First-principles data

compound; space group; functional; result
triclinic Rb3Fe2O6; P1; r2SCAN+U; unit cell volume (11 atoms) 200.8 Å³
monoclinic lutetia; C2/m; rev-vdW-DF2; "unit cell volume 260.8 Å³; number of formula units Z 4; volume per atom 13.04 Å³"
hexagonal Ti5Al8B26; P6/mmm; r²SCAN; unit cell volume (39 atoms) 330.7 Å³
triclinic CuTiO2(TeO3); P-1; r2SCAN+rVV10; "unit cell volume 208.5 Å³; number of atoms in the cell 16; volume per atom 13.03 Å³"
alpha-molybdenum monoboride; -; mBEEF; unit cell volume (16 atoms) 162.3 Å³
orthorhombic carbon disulfide; Pnma; r2SCAN+D3(BJ); "unit cell volume 311.6 Å³; number of atoms in the cell 12; volume per atom 25.96 Å³"
tetragonal AgZn6InTe8; P-42m; r2SCAN+rVV10; "unit cell volume (Z = 1) 469.8 Å³; volume per atom 29.36 Å³"
Cs2AgI; R3m; MACE-MPA-0 (machine-learned potential); unit cell volume (hexagonal axes, Z = 3) 708.8 Å³
trigonal MoCl6; P-31m; HSE06+D3; unit cell volume (7 atoms) 190.4 Å³
CaCo2Ga3; Cmcm; r²SCAN; "unit cell volume 393.1 Å³; number of atoms in the cell 24"
monoclinic V2W3Al; C2/m; r²SCAN; "unit cell volume 357.4 Å³; number of formula units Z 4; volume per atom 14.89 Å³"
orthorhombic HgCdSeTe; Pmn21; Stillinger-Weber (force field); "unit cell volume 245.2 Å³; number of formula units Z 2"